Simulation summary

With r²SCAN+rVV10, we obtain for SrEuCl4 in P4/mmm an E_VBM − E_VBM(opposite spin) of 4.09 eV and an opposite-spin conduction band edge above the CBM of 0.38 eV.